When NiAuSn (I4/mmm) (-0.75% [100] uniaxial strain) is calculated with DFT (r2SCAN), the lowest optical phonon at the zone centre (negative if imaginary) is 61.09 cm⁻¹.